Computed values

r2SCAN run on InIrHo (P-62m, hexagonal) finished: ρλ product along the least favorable axis = 30.0 ×10⁻¹⁶ Ω m²
r2SCAN run on Rh2La2AsPO2 (P4mm, tetragonal) finished: imaginary dielectric function ε_2 (interband only) at 3 eV = 10, imaginary dielectric function ε_2 (interband only) at 5 eV = 5.8
AM05 run on PtCo2Mn9 (P-3m1, trigonal) (remark: doubtful: it includes the strain energy of another functional's geometry) finished: enthalpy of mixing ΔH_mix from the Pm-3m end members Mn3Co and Mn3Pt = 15.09 meV per atom
r2SCAN run on SnPtY2 (P21/m, monoclinic) finished: Drude plasma frequency = 2.40 eV, root-mean-square Fermi velocity = 4.81 ×10⁵ m/s, ρ_0λ product = 43.9 ×10⁻¹⁶ Ω m², min. plasma freq. = 1.24 eV, maximum plasma frequency = 2.93 eV, best-axis ρλ = 29.0 ×10⁻¹⁶ Ω m²